Computed values

crystal & symmetry & system & method & remark & result \\
\hline
tetragonal ordered Mg₀.₅Cd₀.₅SiAs₂ & I-4 & temp. 600 K & r²SCAN & - & cutoff frequency for 50% of the phonon heat transport 34 cm-1; cutoff frequency for 90% of the phonon heat transport 113 cm-1 \\
monoclinic Sc₃Te₂Se₂ & C2/m & - & r²SCAN & - & modulus of rigidity 34 GPa; Young's modulus of elasticity 86 GPa \\
tetragonal MgV₄Ir₅ intermetallic & P4/mmm & - & r²SCAN + spin-orbit coupling & - & spin part of the magnetisation 0.13 T \\
hexagonal Sc₈RhGa₃ intermetallic & P6₃mc & - & r²SCAN & - & σ_abs/V for a small spherical nanoparticle in water at λ = 400–700 nm 17 μm²/μm³; σ_abs/V for a small spherical nanoparticle in water at λ = 700–1350 nm 4.3 μm²/μm³ \\
triclinic RbGeTaS₅ & P-1 & - & r²SCAN+rVV10 & - & average Bader charge of Rb 0.85 e; average Bader charge of Ge 1.41 e; average Bader charge of Ta 2.21 e; average Bader charge of S -0.90 e \\
rhombohedral Zn₃Al₂S₆ (zinc aluminum sulfide) & R3 & - & r²SCAN & - & powder SHG coefficient 3.38 pm/V; max. d_SHG (all polarizations parallel) 4.59 pm/V; Miller's delta 0.056 pm/V \\
TaOsP & P-62m & - & r²SCAN & - & ρ_calc 15.56 g/cm^3; nearest-neighbor distance averaged over all atoms 2.415 Å; lattice parameter a 6.162 Å; c 3.915 Å; mean distance between the tantalum site and the 15 closest atoms 2.915 Å \\
triclinic US₄Cl & P-1 & - & r²SCAN+rVV10 & - & conduction-band effective mass 6.50 m_e \\
orthorhombic Lu₂NiZnSi₂ (lutetium nickel zinc silicide) & Pmm2 & - & r²SCAN & - & atomic volume 17 Å³ per atom \\
LaV(PO4)2 & C2 & - & r²SCAN+U & - & electron effective mass m_e* along the a direction 40 m_e \\
trigonal CaCd₂Sb₂(0001)/rhombohedral Al₂O₃(0001) junction & - & - & r²SCAN+rVV10 with HSE06 band edges & - & hole barrier from CaCd₂Sb₂ into Al₂O₃ 3.46 eV; electron barrier from Al₂O₃ into CaCd₂Sb₂ -4.16 eV \\
Ta4Nb2Mn7 & R-3m & double counting: fixed, bands: r2scan, kelvin: 600 & r²SCAN+DMFT at 600 K with a fixed double counting & - & percentage of magnetic-ion-derived states at the poorer edge of the DMFT gap E_g, reported as 0 if E_g is zero or set by a wide band 0.00 % \\
tetragonal YNi₄Sn₆ intermetallic & I-42m & - & r²SCAN & - & average Bader volume of Y 16.6 Å^3; average Bader volume of Ni 14.3 Å^3; average Bader volume of Sn 23.2 Å^3 \\
orthorhombic MnCrO₄ (manganese chromium oxide) & Cmcm & temp. 600 K & r²SCAN+U & - & wavenumber below which modes carry 50% of the heat in a polycrystal with 100 nm grains 87 cm-1; wavenumber below which modes carry 90% of the heat in a polycrystal with 100 nm grains 195 cm-1 \\
monoclinic ZrCrSe₄ (zirconium chromium selenide) & P2/m & - & PBEsol+DMFT & - & largest screened d-shell local moment in the paramagnetic phase 2.908 μB; largest equal-time local magnetic moment of any d shell 3.211 μB \\
cubic YRh₂Ga intermetallic & Fm-3m & - & r²SCAN & - & modulus of rigidity 52.8 GPa; Young's modulus of elasticity 142 GPa; Poisson coefficient 0.34; ρ_calc 9.19 g/cm^3; bulk modulus under hydrostatic loading 152 GPa; A_U 0.08 \\
tetragonal Y₂Pt₃GaGe₄ (yttrium platinum gallium germanide) & P-4m2 & - & r²SCAN & - & average Bader charge of Y 1.80 e; average Bader charge of Pt -1.36 e; average Bader charge of Ga 0.30 e; average Bader charge of Ge 0.04 e \\
orthorhombic Ni₄PtGa intermetallic & Imma & - & r²SCAN & - & number of electrons in occupied 4p states per Ga atom 2.5; mean energy of the filled gallium 4p states measured from the Fermi level -4.34 eV \\
triclinic ordered Sn₀.₂₅Ge₀.₇₅Se₀.₁₂₅Te₀.₈₇₅ & P1 & neutral Ge vacancy defect (site 3 of 6), supercell of 32 atoms & PBEsol & - & avg. 1NN radial relaxation around the defect (+ outward, − inward) -0.004 Å; maximum displacement of a host atom from its unrelaxed position 0.374 Å \\
alpha′-Ga₂S₃ & Cc & Ga interstitial, at the chemical potential limit most favorable to the defect & r²SCAN with HSE06 band edges & further charges may be stable & ΔH_f (E_F = E_VBM + E_g/2) 2.38 eV \\
monoclinic CsKZrS₃ (cesium potassium zirconium sulfide) & C2/c & S-site N, Wyck. 8f, x/a = 0.22, y/b = 0.04, z/c = 0.5 & r²SCAN+rVV10 with HSE06 band edges & - & ZPL of the conduction-band-to-defect transition (initial charge state 0) 2.01 eV; Franck–Condon shift for electron capture at charge 0 0.83 eV; average phonon energy ⟨ħω⟩ for electron trapping at a defect of charge 0 27 meV; lower bound on the HR factor for electron capture at charge 0 30.8; classical energy barrier to non-radiative electron capture by the defect in charge state 0 0.42 eV; peak emission energy E_em for electron capture at charge 0 (if radiative) 1.18 eV \\
tetragonal Y₂MnRh₃Ge₄ (yttrium manganese rhodium germanide) & P-4m2 & - & r²SCAN & - & d(log moment)/d(log volume) 0.70; bulk modulus under hydrostatic loading 130 GPa \\
rhombohedral CuNiF₆ (copper nickel fluoride) & R-3 & - & r²SCAN+U & - & maximum phonon wavenumber 613 cm-1; maximum longitudinal phonon frequency at the Gamma point 612 cm-1; first moment of the normalized phonon density of states 308 cm-1; Debye temperature from the first moment of the phonon density of states 591 K; widest gap in the phonon density of states 0 cm-1; zero-point energy 57.3 meV atom⁻¹ \\
tetragonal YAg₂Al₂ intermetallic & P4/nmm & - & r²SCAN & - & bulk modulus K 91 GPa \\
corundum (Al₂O₃) & - & defect pair of O-site N and Al-site Y & HSE06 & - & μ_spin(q = +1) 0 μB; μ_spin(q = 0) 1 μB; μ_spin(q = -1) 0 μB \\
tetragonal Li₂SrSnO₄ (lithium strontium tin oxide) & I-42m & Mössbauer signal from 119Sn nuclei & r²SCAN & - & Sn isomer shift relative to CaSnO₃ or SnO₂ 0.59 mm/s; ΔE_Q(Sn) 0.02 mm/s; V_zz(Sn) -0.26 ×10²¹ V/m²; EFG asymmetry parameter η at the Sn site 0.00 \\
hexagonal PrAgPb intermetallic & P6₃mc & - & r²SCAN & - & unscreened Drude plasma energy 1.58 eV; minimum unscreened plasma energy over polarizations 1.11 eV; lowest plasmon frequency 10.84 eV; solar-weighted absorptance of an optically thick sample 47 %; daylight transmittance of a 10 nm film 21 %; hyperbolic spectral bandwidth Δ(ħω) 0.00 eV \\
trigonal K₃YV₂O₈ (potassium yttrium vanadium oxide) & P-3m1 & (01-12)-oriented surface, O termination above KO & r²SCAN & - & perpendicular relaxation of the outermost oxygen atoms away from the slab's central plane -0.04 Å \\
orthorhombic SrAgScTe₃ (strontium silver scandium telluride) & Pnma & Sc vacancy defect, at the chemical potential limit most favorable to the defect & r²SCAN+rVV10 with HSE06 band edges & further charges may be stable & ΔE_f(q = +1) with the Fermi energy at the VBM 2.08 eV; ΔE_f(q = -1) with the Fermi energy at the VBM 2.23 eV; ΔE_f(q = -2) with the Fermi energy at the VBM 2.29 eV; ΔE_f(q = -3) with the Fermi energy at the VBM 2.67 eV \\
tetragonal MgAl₂S₄ (magnesium aluminum sulfide) & I-4 & - & r²SCAN & - & m_n* parallel to the (001) plane 0.43 m_e; electron effective mass along the c axis 0.53 m_e \\
orthorhombic ScAg₅Zn₂ intermetallic & Amm2 & - & r²SCAN & - & V_zz(Sc) 0.40 ×10²¹ V/m²; EFG asymmetry parameter η at the Sc site 0.07; abs(C_Q) for Sc 2.11 MHz; position of the highest-frequency peak in the scandium NQR spectrum 0.451 MHz \\
orthorhombic CdPbSe₂ (cadmium lead selenide) & Pmc2₁ & - & SG4 & - & conduction-band effective mass 0.45 m_e \\